In the lab, MgS (Fm-3m) shows a density of 2.68 g/cm³ (pycnometry) and a bulk modulus of 78.9 GPa. According to r2SCAN meta-GGA, MgS (R3m) has an elastic shear modulus of 21.2 GPa, a Young modulus of 56.8 GPa, a Poisson's ratio of 0.34, a D$_{calc}$ of 2.06 g/cc, a bulk modulus B of 59.9 GPa and a universal elastic anisotropy (A$_U$) of 0.29.

At the HSE06 + spin-orbit coupling level, Ag2 As1 Cu1 S4 (I-4) shows a S (undoped, 900 K) of -373 μV/K.

According to r2SCAN meta-GGA, IrSbAs (P21/c) has an electron effective mass along the b axis of 0.30 m₀, an electron effective mass along [10−1] of 0.38 m₀ and an electron effective mass along [101] of 1.2 m₀.

According to r2SCAN meta-GGA, Br4 Cd1 Na2 (Pbam) has an optical dielectric constant calculated with r2SCAN of 3.26.

At the r2SCAN+rVV10 level, Cs2 S2 Se1 Sn1 (C2/m) shows a calculated bandgap energy of 2.50 eV.

At the DFT (PBEsol) level, La4 Li1 Pd3 (Pmm2) shows a volume of 25.1 Å^3/atom.

At the r2SCAN meta-GGA level, Ni2 Ru1 W1 (P4/mmm) shows a lattice parameter along the a axis of 3.633 Å and a c-axis length of 3.785 Å.

According to r2SCAN+rVV10, Ca2InBi4 (I4/mmm) has a Ca-3d N(E$_F$) per eV per Ca atom of 0.20, an In-5s N(E$_F$) per eV per In atom of 0.18, an In-5p N(E$_F$) per eV per In atom of 0.16, a Bi-6s N(E$_F$) per eV per Bi atom of 0.028 and a Bi-6p N(E$_F$) per eV per Bi atom of 0.45.

At the HSE06+D3(BJ) level, C6N6O3 (P21) (+2.25% biaxial strain in the (001) plane) shows a calculated lowest direct bandgap of 3.951 eV.

According to DFT (PBEsol), MgZnTe2 (I-42d) (-0.5% biaxial strain in the (110) plane) has a strain energy of 0.330 meV atom⁻¹ and a mean biaxial stress (tension positive) of -0.345 GPa.

According to r2SCAN meta-GGA, the Mössbauer hyperfine parameters of 193Ir in Ir1 Mn5 (Amm2) has an Ir IS vs. Ir metal of 0.94 mm/s.

According to HSE06 + spin-orbit coupling, holes in Ga2GeO5 (Cmcm) has a Seebeck coefficient S at T = 900 K and doping concentration 1e+18 cm⁻³ of 804 μV/K, a Seebeck coefficient S at T = 900 K and doping concentration 1e+19 cm⁻³ of 606 μV/K, a Seebeck coefficient S at T = 900 K and doping concentration 1e+20 cm⁻³ of 409 μV/K and a Seebeck coefficient S at T = 900 K and doping concentration 1e+21 cm⁻³ of 218 μV/K.